- Fr2EuInI6 (Fm-3m): r2SCAN+rVV10 E_hull 57 meV/atom, DOS at the Fermi level 0.51 per eV per atom, Sommerfeld parameter γ from the bare DOS at E_F 12.0 mJ/(mol K²), ρ_calc 5.11 g/cm^3, formation energy per atom including spin-orbit coupling -1.385 eV atom⁻¹